Calculations on rhombohedral In$_{6}$Ga$_{7}$ (space group R$\bar{3}$m, rhombohedral) with r2SCAN meta-GGA yield a permittivity at 633 nm (ε1) of -50 and a permittivity at 633 nm (ε2) of 16.